In<sub>2</sub>AlSb<sub>3</sub> (Imm2), +2% uniaxial strain parallel to [100] | DFT (r2SCAN) | distance from aluminum to the furthest atom in its first coordination sphere: 3.723 Å | mean ε<sub>trans</sub>: -0.015 %
AlWO<sub>4</sub> (Cmmm) | DFT (r2SCAN) | distance from aluminum to the furthest atom in its first coordination sphere: 1.895 Å